Simulation summary

rhombohedral Bi₃SbS₆ (R3̄m), temperature: 900, bands: hse06, doping: 19 by Boltzmann transport with scattering in proportion to the density of states (r2SCAN's bands fitted to HSE06's, without spin-orbit coupling) → thermopower at n = 10¹⁹ cm⁻³ and T = 900 K with a scattering rate proportional to the density of states -286 μV/K, p-type Seebeck coefficient S (10¹⁹ cm⁻³, 900 K, DOS-proportional scattering) 395 μV/K
ZnBeSe2 (I-42d), temperature: 900, bands: hse06, doping: 19 by Boltzmann transport with scattering in proportion to the density of states (r2SCAN's bands fitted to HSE06's, with spin-orbit coupling) → thermopower at n = 10¹⁹ cm⁻³ and T = 900 K with a scattering rate proportional to the density of states -284 μV/K, p-type Seebeck coefficient S (10¹⁹ cm⁻³, 900 K, DOS-proportional scattering) 387 μV/K